Computed values

* BiNiO3 (P-1), temperature: 300: r2SCAN+U (remark: without scattering by spins) maximum directional κL at 300 K from the r2SCAN+U phonon Boltzmann transport equation 3.87 W m⁻¹ K⁻¹, directionally averaged isotopically pure lattice thermal conductivity κ_lat at 300 K from the Boltzmann transport equation with r²SCAN+U 3.21 W m⁻¹ K⁻¹, lattice thermal conductivity along the a axis at 300 K from the Boltzmann transport equation with r2SCAN+U 3.53 W m⁻¹ K⁻¹, lattice thermal conductivity along the b axis at 300 K (BTE, r2SCAN+U) 2.96 W m⁻¹ K⁻¹, r²SCAN+U Boltzmann transport lattice thermal conductivity κ_lat along [001] at 300 K 3.10 W m⁻¹ K⁻¹